DFT results

[r²SCAN] Nb4InC2N in No. 187: density of states at the Fermi energy = 0.38 per eV per atom
[HSE06] Rb2CrSnCl6 in C2/m: largest sphere-integrated Cr moment magnitude = 3.46 Bohr magnetons